DFT results

Calculations on intermetallic BeRuTi<sub>2</sub> (space group P4/mmm) with DFT-r2SCAN (remark: doubtful: it includes the strain energy of another functional's geometry) yield a mixing energy relative to BeTi and RuTi in the Pm-3m structure of 45.10 meV atom⁻¹.